Calculated properties

Task: estimate the r2SCAN result for rhombohedral W4TiC5 [R-3m].
Answer: incompressibility 371 GPa

Task: estimate the HSE06 result for Ag2Sc2US6 [C2/m].
Answer: computed band gap E_g 2.38 eV

Task: estimate the r2SCAN result for trigonal Au2CaBaP2 [P-3m1].
Answer: wavenumber of the lowest-lying optical phonon at the Brillouin zone centre (negative if imaginary) 57.06 cm-1

Task: estimate the r2SCAN+rVV10 result for trigonal Rh2TeO6 [P-31m].
Answer: ΔH_f -0.97 eV atom⁻¹

Q: What does r2SCAN give for Fe2Co [P4/mmm]?
A: The position of the reflectivity dip is 420 nm and the reflectivity at the bottom of the spectral dip is 51 %.

Task: estimate the r2SCAN result for Sr4Zn3F14 [P-62m].
Answer: position of the strongest Raman peak 191 cm-1, strongest Raman peak area as % of total spectral area 19, Raman scattering efficiency of the most intense mode 7.6 ×10⁻⁹ per cm per sr, combined scattering efficiency of all Raman-active modes 39 ×10⁻⁹ per cm per sr and average electronic dielectric constant 2.33

Task: estimate the r2SCAN result for cubic AuCo7 [Fm-3m].
Answer: ΔH_f 0.12 eV atom⁻¹

Q: What does HSE06 give for tetragonal Cs2SBr4 [I4/mmm]?
A: The computed band gap E_g is 2.97 eV.

Q: What does HSE06 give for substitutional P on the Se site neighboring substitutional Nb on the W site in 2H-WSe2 [P63/mmc] (remark: shallow levels aren't counted)?
A: The highest charge state in which the defect is stable is 0 e and the most negative stable charge state is -2 e.

Task: estimate the r2SCAN+rVV10 result for C2H2AgN7O4 [P212121].
Answer: ΔH_f 0.18 eV atom⁻¹

Task: estimate the r2SCAN result for Pd4Cu3Sb [Pmma].
Answer: Sb 5p electron count per atom (filled states) 3.3 and DOS-weighted average of E − E_F over occupied Sb 5p states -4.96 eV

Q: What does r2SCAN give for trigonal Ca2KCs3F9 [P-3m1]?
A: The ρ × λ (worst axis) is 111 ×10⁻¹⁶ Ω m² and the transport spin polarisation is -100 %.